Fe2ScTiO6 (No. 146) was studied in HSE, where its largest absolute integrated magnetization in any Fe atomic sphere equals 4.00 Bohr magnetons. Within HSE, Mg4NiO4(OH)2 (No. 164) is found to have a largest absolute integrated magnetization in any Ni atomic sphere of 1.71 Bohr magnetons and a largest absolute integrated magnetization in any O atomic sphere of 0.13 Bohr magnetons. Within HSE, Li2SrCoO4 (No. 121) is found to have a largest absolute integrated magnetization in any Co atomic sphere of 3.11 Bohr magnetons and a largest absolute integrated magnetization in any O atomic sphere of 0.36 Bohr magnetons. Within HSE, Li2MgVO4 (No. 10) is found to have a largest absolute integrated magnetization in any V atomic sphere of 0.77 Bohr magnetons.